DFT results

formula & symmetry & case & theory & remark & result \\
\hline
Al3AsSb2 & Pmm2 & on the lattice of Ga3AsSb2 & r²SCAN & - & mean distance to the nearest neighbour 2.547 Å; mean distance from the Al site to its 4 nearest neighbours 2.591 Å \\
(110) Y₄RuCu₃ surface & P4/mmm & 12.0-Å-thick slab & r²SCAN & - & mean distance to the nearest neighbour 2.867 Å; distance between the film's outermost nuclei 9.861 Å; shortest distance between two atoms 2.753 Å \\
Mg₂CoCu₃O₆ & Pm & ↑↑↓ spin order & PBEsol & - & mean distance to the nearest neighbour 1.938 Å \\
Cd4Mg3ZnS2Te6 & Cm & +4.5% shear strain between [010] and [100] & r²SCAN & - & mean distance to the nearest neighbour 2.669 Å; shortest distance from Mg to its first shell of neighbours 2.606 Å; longest distance from Mg to its first shell of neighbours 2.826 Å \\
MgTi2Ga2 & P4/mbm & (101) surface, 9.2 Å film & r²SCAN & - & mean distance to the nearest neighbour 2.595 Å; distance between the film's outermost nuclei 8.345 Å; shortest distance between two atoms 2.460 Å \\
PbBrCl & Cmmm & fixed CaBrCl cell & r²SCAN & - & mean distance to the nearest neighbour 2.777 Å; mean distance from the Pb site to its 6 nearest neighbours 2.828 Å \\
ordered SnSe₁.₂₅Te₀.₇₅ & P3m1 & fixed W₄Se₅Te₃ cell & r²SCAN+D3(BJ) & - & mean distance to the nearest neighbour 2.774 Å; mean distance from the Sn site to its 6 nearest neighbours 2.872 Å \\
MgCdS2 & P4/mmm & on the lattice of MgCdSe2 & r²SCAN & - & mean distance to the nearest neighbour 2.797 Å; mean distance from the S site to its 6 nearest neighbours 2.798 Å \\
PtCu2 & P-3m1 & (11-20) surface, 5.3 Å film & r²SCAN & - & mean distance to the nearest neighbour 2.485 Å; distance between the film's outermost nuclei 4.036 Å; shortest distance between two atoms 2.409 Å \\
CuNbO3 & P-1 & (010) surface, 13.5 Å film & r²SCAN & - & mean distance to the nearest neighbour 1.881 Å; distance between the film's outermost nuclei 12.81 Å; shortest distance between two atoms 1.797 Å \\
(100) Ga₂Al₃As₃Sb₂ surface & Imm2 & 8.3-Å-thick slab & HSE06 & - & mean distance to the nearest neighbour 2.503 Å; distance between the film's outermost nuclei 7.068 Å; shortest distance between two atoms 2.423 Å \\
S & P3₂21 & strained +1.2% in shear between [11̄00] and [112̄0] & HSE06+D3 & - & mean distance to the nearest neighbour 2.041 Å; shortest distance from S to its first shell of neighbours 2.039 Å; longest distance from S to its first shell of neighbours 2.044 Å \\
IrGe & Pnma & strained +1.8% in shear between [100] and [001] & r²SCAN & - & mean distance to the nearest neighbour 2.480 Å; shortest distance from Ge to its first shell of neighbours 2.477 Å; longest distance from Ge to its first shell of neighbours 2.614 Å \\
KCrF₆ & R3̄ & 120° spin-spiral state & PBEsol & - & mean distance to the nearest neighbour 1.905 Å \\
(112̄0) V₂CoNi₂Si₄ surface & P3m1 & 5.6-Å-thick slab & r²SCAN & doubtful & mean distance to the nearest neighbour 2.283 Å; distance between the film's outermost nuclei 4.541 Å; shortest distance between two atoms 2.225 Å \\
ZrSi & Cmmm & on the lattice of TaSi & r²SCAN & - & mean distance to the nearest neighbour 2.585 Å; mean distance from the Zr site to its 12 nearest neighbours 2.839 Å \\
(110) ScNi surface & Pm3̄m & 13.3-Å-thick slab & r²SCAN & - & mean distance to the nearest neighbour 2.628 Å; distance between the film's outermost nuclei 11.24 Å; shortest distance between two atoms 2.530 Å \\
Sr₂Co₃O₃S₂ & Pbam & fixed Sr₂Fe₃O₃S₂ cell & PBEsol & - & mean distance to the nearest neighbour 2.184 Å; mean distance from the Co site to its first shell of neighbours 1.992 Å \\
TaMoSi & - & (010) surface slab, thickness ≈ 12 Å, indexed as {100} in the underlying tetragonal cell, Ti substituted for the outermost Ta & PBEsol & - & mean distance to the nearest neighbour 2.519 Å; height between the outermost atoms 10.42 Å; distance from a replaced site to the nearest atom of the rest of the film 2.531 Å \\
GaAl₅P₆ & P31m & [112̄0] axis strained by +1%, remaining dimensions unchanged & PBEsol & - & mean distance to the nearest neighbour 2.371 Å; shortest distance from Ga to its first shell of neighbours 2.367 Å; longest distance from Ga to its first shell of neighbours 2.372 Å \\
CdAl₂GeO₆ & P3̄m1 & fixed ZnAl₂GeO₆ cell & r²SCAN+D3(BJ) & - & mean distance to the nearest neighbour 1.838 Å; mean distance from the Cd site to its 6 nearest neighbours 2.234 Å \\
Ag5Al6 & C2/m & (100) surface, 9.3 Å film & r²SCAN & - & mean distance to the nearest neighbour 2.702 Å; distance between the film's outermost nuclei 8.782 Å; shortest distance between two atoms 2.613 Å \\
NiCu4 & I4/m & +2.4% biaxial strain in the (001) plane, other dimensions held & r²SCAN & - & mean distance to the nearest neighbour 2.532 Å; shortest distance from Cu to its first shell of neighbours 2.531 Å; longest distance from Cu to its first shell of neighbours 2.588 Å \\
(112̄0) TiV₃C₂P₂ surface & P3m1 & 7.6-Å-thick slab & r²SCAN & - & mean distance to the nearest neighbour 2.087 Å; distance between the film's outermost nuclei 6.912 Å; shortest distance between two atoms 1.954 Å \\